Computed values

HSE06 gives La5Y3O12 [No. 1] a unit cell volume (20 atoms) of 338.8 Å³.
PBEsol gives Cd2Sn2As3Sb [No. 1] a unit-cell volume of 236.0 Å³ and a number of atoms in the cell of 8.
r2SCAN+rVV10 predicts that Nb2SiO7 [No. 3] has a cell volume of 1028 Å³ and a number of atoms in the cell of 80.
PBE gives InAlO3 [No. 221] a unit cell volume of 51.29 Å³ and a number of atoms in the cell of 5.
r2SCAN+rVV10 gives BaSrScRuO6 [No. 216] (remark: not the ground state) a unit cell volume of 520.3 Å³ and a number of atoms in the cell of 40.
OFR2 gives Ti2W [No. 63] a unit cell volume (Z = 4) of 195.1 Å³.
r2SCAN+rVV10 gives RbLi3Br4 [No. 36] a unit cell volume of 911.4 Å³ and a number of formula units Z of 4.
PBE predicts that SnPbSi4Ge6 [C222] has a volume of the unit cell of 594.4 Å³ and a number of formula units Z of 2.
HSE12s gives Rb2SrSnTe4 [No. 121] a unit cell volume (16 atoms) of 641.0 Å³.
AM05 gives aluminium (Al) [No. 139] a volume of the conventional unit cell of 31.83 Å³ and a number of atoms in the cell of 2.
PET-OMat-S (machine-learned potential) predicts that W2Ga [No. 140] has a cell volume V (12 atoms) of 187.3 Å³.
SevenNet-l3i5 (machine-learned potential) predicts that CuAlF6 [P-3] has a unit cell volume of 285.5 Å³, a number of formula units Z of 3 and a volume per atom of 11.90 Å³.
BLYP gives stannic sulfide (SnS2) [No. 33] a unit cell volume (Z = 4) of 407.2 Å³.
rSCAN predicts that Nb2W2TiC5 [No. 156] has a conventional cell volume of 108.9 Å³ and a number of formula units Z of 1.
EAM (force field) predicts that Pt [Fm-3m] has a cell volume (4 atoms) of 60.24 Å³.
r2SCAN+rVV10 gives Rb4H4Te2O10·10H2O [No. 2] a unit cell volume of 513.5 Å³ and a number of atoms in the cell of 50.
r2SCAN+D3(BJ) gives TeI2 [P42/mnm] a unit-cell volume (6 atoms) of 294.2 Å³.
MACE-MPA-0 (machine-learned potential) gives Sc3Ru2Au [No. 123] a unit cell volume of 105.4 Å³ and a number of atoms in the cell of 6.
r²SCAN predicts that Fe6Zn [No. 12] has a cell volume V of 336.8 Å³ and a number of atoms in the cell of 28.
r²SCAN gives AgNaIn2Te4 [I-42m] a volume of the unit cell (16 atoms) of 574.8 Å³ and a volume per atom of 35.93 Å³.
r2SCAN+U predicts that NiSnTaO6 [P42nm] has a unit cell volume (18 atoms) of 201.4 Å³.
rev-vdW-DF2 gives Zr5SnN8 [No. 216] a unit cell volume of 762.3 Å³ and a number of formula units Z of 4.
PBE predicts that Nb6RhGa [Pm-3] has a unit cell volume of 138.2 Å³ and a number of atoms in the cell of 8.
r2SCAN+rVV10 gives KH4ClF4 [No. 3] a volume of the conventional unit cell (10 atoms) of 150.1 Å³ and a volume per atom of 15.01 Å³.
LDA gives Cs2LiSbBr6 [P4/mmm] a cell volume (10 atoms) of 320.7 Å³ and a volume per atom of 32.07 Å³.
r2SCAN+D3(BJ) predicts that Sc4Ga3Si5 [No. 8] has a cell volume V of 406.0 Å³ and a number of formula units Z of 2.
PBE predicts that Zr3TaSe6 [No. 182] has a cell volume (20 atoms) of 456.0 Å³.
MACE-MPA-0 (machine-learned potential) gives MgSiSb2 [No. 123] (remark: doubtful: it relaxed to a cell whose proportions differ from the given one's by over 8%) a unit cell volume of 91.90 Å³ and a number of atoms in the cell of 4.
HSE06 predicts that cadmium monosulfide (CdS) [No. 136] has a volume of the unit cell of 214.8 Å³ and a number of formula units Z of 4.
PET-OMat-S (machine-learned potential) predicts that Ca3TaN3 [No. 63] has a unit cell volume of 484.5 Å³ and a number of atoms in the cell of 28.
r2SCAN+U gives K4U3TiO12 [No. 139] a cell volume of 592.8 Å³ and a number of atoms in the cell of 40.
r²SCAN gives Ti2CuGe [No. 123] a cell volume V of 58.75 Å³ and a number of formula units Z of 1.